NpPt2 [Fd-3m]
functional: PBEsol
electronic DOS in a window of about ±0.2 eV centered on the Fermi energy: 2.313 states/eV per atom
DOS spin polarization near EF: 87.83 %
largest atomic spin magnetic moment: 3.804 Bohr magnetons
arithmetic mean of the Voigt and Reuss shear moduli: 88.85 GPa
Hill-averaged Young's modulus: 232.2 GPa
C11: 300.1 GPa

cesium rubidium potassium arsenide (Cs3RbK2As2) [No. 156], using the Cs3RbK2Sb2 cell parameters
functional: PBEsol+D3(BJ)
electronic DOS in a window of about ±0.2 eV centered on the Fermi energy: 0.914 states/eV per atom

intermetallic Ir3Fe3Cu2 [No. 65]
functional: r2SCAN
electronic DOS in a window of about ±0.2 eV centered on the Fermi energy: 0.650 states/eV per atom
DOS spin polarization near EF: -12.76 %
largest atomic spin magnetic moment: 3.215 Bohr magnetons

Sc2TeS [No. 166]
functional: HSE06
electronic DOS in a window of about ±0.2 eV centered on the Fermi energy: 0.301 states/eV per atom
Fermi-surface average of vF: 3.375 10⁵ m/s

intermetallic TiNb2Pt4Al [No. 166], using the TiNb2Ru4Al cell parameters
functional: optB88-vdW
electronic DOS in a window of about ±0.2 eV centered on the Fermi energy: 0.727 states/eV per atom

(001) intermetallic TaNi surface [No. 129], thickness t = 5.8 Å
functional: TM
electronic DOS in a window of about ±0.2 eV centered on the Fermi energy: 1.581 states/eV per atom

Sr2IrCuC [P4/mmm]
functional: r2SCAN
electronic DOS in a window of about ±0.2 eV centered on the Fermi energy: 0.344 states/eV per atom
Drude plasma energy ħω_p averaged over directions: 4.245 eV
free-carrier plasma energy in the ab plane: 2.113 eV
c-axis unscreened plasma energy: 6.719 eV
ρ0λ averaged over transport directions: 19.75 10⁻¹⁶ Ω m²
ab-plane ρ × λ: 68.42 10⁻¹⁶ Ω m²

barium silver germanide (BaAg2Ge2) [No. 139], (100)-oriented surface, thickness t = 4.6 Å
functional: optPBE-vdW
electronic DOS in a window of about ±0.2 eV centered on the Fermi energy: 0.674 states/eV per atom

intermetallic Zr3Pd5 [No. 123]
functional: PBEsol
electronic DOS in a window of about ±0.2 eV centered on the Fermi energy: 0.519 states/eV per atom
arithmetic mean of the Voigt and Reuss shear moduli: 49.44 GPa
Hill-averaged Young's modulus: 135.0 GPa
C11: 203.8 GPa
C12: 171.6 GPa
C13: 118.0 GPa

(100) intermetallic BaTiPt surface [No. 129], thickness t = 11.3 Å
functional: r2SCAN+SOC
electronic DOS in a window of about ±0.2 eV centered on the Fermi energy: 1.373 states/eV per atom

NbVRe2 [Fm-3m]
functional: r2SCAN+SOC
electronic DOS in a window of about ±0.2 eV centered on the Fermi energy: 0.313 states/eV per atom
Fermi-surface average of vF: 3.048 10⁵ m/s

VAu7 [Fm-3m], on the lattice of VRh7
functional: HSE06
electronic DOS in a window of about ±0.2 eV centered on the Fermi energy: 0.256 states/eV per atom
DOS spin polarization near EF: -3.04 %
largest atomic spin magnetic moment: 2.649 Bohr magnetons

tin zinc sulfide (SnZnS2), 2D slab, bilayer, parallel stacking, S over S
functional: rVV10
electronic DOS in a window of about ±0.2 eV centered on the Fermi energy: 0.347 states/eV per atom
interlayer binding energy of the bilayer: 0.450 J/m2

(010) intermetallic Sr2Pt2InSn3 surface [No. 8], thickness t = 6.6 Å
functional: PBEsol
electronic DOS in a window of about ±0.2 eV centered on the Fermi energy: 0.543 states/eV per atom

(10-11) intermetallic Mo6Ni7 surface [No. 166], thickness t = 8.0 Å
functional: r2SCAN+rVV10
electronic DOS in a window of about ±0.2 eV centered on the Fermi energy: 1.204 states/eV per atom

intermetallic PdCu2Zn2 [No. 166], using the PdAu2Zn2 cell parameters
functional: HSE06
electronic DOS in a window of about ±0.2 eV centered on the Fermi energy: 0.205 states/eV per atom